DFT results

r²SCAN+U+rVV10 run on trigonal manganese(II) fluorosulfate (space group P-3) finished: energy above hull = 0.0 meV/atom, density = 2.79 g/cm³ [measured: MnS2O6F2 (phase not stated): density = 2.64 g/cm³ (powder, 296 K, displacement in CCl4)]
r²SCAN+rVV10 run on triclinic C₂₂H₃₀MgO₁₀ (space group P-1) finished: energy above hull = 152 meV/atom, cohesive energy = 4.75 eV/atom, density = 1.44 g/cm³